First-principles data

Task: estimate the WC result for tetragonal V2CoNiSi2 in P-4m2 (remark: doubtful).
Answer: total spin moment 0.30 μB per formula unit

Q: What does r²SCAN give for Ca2Fe2Si2N in C2/m?
A: The total spin moment is 0.00 μB per formula unit.

Q: What does HISS give for tetragonal CoPd in P4/nmm?
A: The total spin moment is 2.32 μB per formula unit.

Task: estimate the AM05 result for cubic Sr2ScReO6 in Fm-3m (remark: doubtful).
Answer: total spin moment 0.00 μB per formula unit

Q: What does r²SCAN give for Ag3NbO4 in C2/c?
A: The total spin moment is 0.00 μB per formula unit.

Task: estimate the r²SCAN result for triclinic Li3BiF6 in P-1.
Answer: total spin moment 0.00 μB per formula unit

Q: What does r²SCAN give for cubic KBaCeSbO6 in F-43m?
A: The total spin moment is 0.00 μB per formula unit.

Task: estimate the r²SCAN+rVV10 result for trigonal MgCd2P2 in P-3m1.
Answer: total spin moment 0.00 μB per formula unit

Q: What does r²SCAN+rVV10 give for LiOCN in R3m?
A: The total spin moment is 0.00 μB per formula unit.

Q: What does r²SCAN give for tetragonal La2BC in P42/m (remark: the magnetic order is undecided)?
A: The total spin moment is 0.13 μB per formula unit.

Task: estimate the r²SCAN result for hexagonal In2W3N6 in P63/mcm.
Answer: total spin moment 0.00 μB per formula unit

Q: What does r²SCAN give for tetragonal Zr2Ni9In in P4/mmm?
A: The total spin moment is 0.37 μB per formula unit.

Q: What does r²SCAN give for Li2SrAuSb in I4mm?
A: The total spin moment is 0.00 μB per formula unit.

Q: What does r²SCAN+rVV10 give for rhombohedral Hg3SbS4Cl in R3?
A: The total spin moment is 0.00 μB per formula unit.

Q: What does r²SCAN give for monoclinic Na3RhF6 in P21/c?
A: The total spin moment is 0.00 μB per formula unit.

Q: What does HISS give for monoclinic Mn2CoBi3S6 in C2/m (remark: another spin order may be lower)?
A: The total spin moment is 8.45 μB per formula unit.